{"formula": "Rb2CuBr7", "sg": "I4/mmm", "xc": "r2SCAN+rVV10", "ab-plane effective electron mass [m₀]": 0.17}